{"compound": "L21 Co2FeSi", "method": "r²SCAN, quasi-harmonic to first order, at constant pressure, with the electrons' part, if any", "heat capacity at constant pressure at 300 K (r2SCAN) [J/(mol K)]": 89.2}